| compound | space group | functional | result |
|---|---|---|---|
| CsFe2GeI8 | No. 1 | r2SCAN+U+rVV10 | magnitude of e²qQ/h at the Ge site 7.89 MHz; highest Ge NQR frequency 1.22 MHz |
| Br3IrLa3 | No. 214 | r2SCAN+rVV10 | magnitude of e²qQ/h at the Br site 29.2 MHz; highest Br NQR frequency 14.9 MHz |
| CsRb(IO3)2 | Pm | DFT (r2SCAN) | magnitude of e²qQ/h at the Rb site 5.12 MHz; highest Rb NQR frequency 2.75 MHz |
| CrSe3V | No. 11 | DFT (r2SCAN) | magnitude of e²qQ/h at the V site 3.55 MHz; highest V NQR frequency 0.734 MHz |
| Ba3O3S4V2 | No. 173 | DFT (r2SCAN) | magnitude of e²qQ/h at the O site 0.937 MHz; highest O NQR frequency 0.263 MHz |
| KNbO8V2 | No. 62 | DFT (r2SCAN) | magnitude of e²qQ/h at the Nb site 15.1 MHz; highest Nb NQR frequency 2.42 MHz |
| O8SrV2Zr | No. 164 | DFT (r2SCAN) | magnitude of e²qQ/h at the Zr site 36.6 MHz; highest Zr NQR frequency 11.0 MHz; principal EFG component Vzz at the V site -0.27 ×10²¹ V/m²; asymmetry parameter of the electric field gradient at V 0.00; magnitude of e²qQ/h at the V site 0.339 MHz; highest V NQR frequency 0.073 MHz |
| CaCd2Rb2Te4 | No. 12 | r2SCAN+rVV10 | magnitude of e²qQ/h at the Ca site 2.83 MHz; highest Ca NQR frequency 0.605 MHz; principal EFG component Vzz at the Cd site -5.84 ×10²¹ V/m²; asymmetry parameter of the electric field gradient at Cd 0.33 |